Calculated properties

Formula, Space group, System, Functional, Computed band gap [eV], expt.
AlB2P3, No. 156, +1.5% uniaxial strain along [0001], hybrid DFT (HSE06), 0.65, -
NH6B11O18, No. 15, -, hybrid DFT (HSE06), 7.67, -
AuAgBa2, No. 156, -, DFT (r2SCAN), 0.00, -
SiTe, No. 5, "+1% uniaxial strain along [100], other dimensions held", vdW-DF3-opt2, 0.30, "unstrained SiTe (amorphous): optical gap = 1.24 eV (mobility edge to mobility edge transition, pump-probe reflectivity)"
RuSc5, No. 12, -, DFT (r2SCAN), 0.00, -
RuCo4Ni3, C2/m, -, DFT (PBEsol), 0.00, -
Al4Nb2Lu, No. 139, -, DFT (PBEsol), 0.00, -
TiHf2Te6, No. 12, -, hybrid DFT (HSE06), 0.00, -
VMnSb2O8, No. 65, -, hybrid DFT (HSE06), 2.34, -
W3Ru2Ni, P4/mmm, -, r2SCAN+rVV10, 0.00, -
IrRhCa2Sb2, No. 72, -, hybrid DFT (HSE06), 0.00, -
Al5AsSb4, R3m, "+3% uniaxial strain along [1-100], other dimensions held", DFT (r2SCAN), 0.62, -
NiLaO3, No. 140, -, hybrid DFT (HSE06), 0.00, "NiLaO3 (phase not stated): band gap = 0 eV (metallic, no gap)"
Cu2BaGeS3Se, No. 1, +1% biaxial strain in the (100) plane, vdW-DF-cx, 1.04, -
C17H17N3O4, No. 1, -, hybrid DFT (HSE06), 3.77, -
InBr3, -, sheet, HSEsol, 4.13, -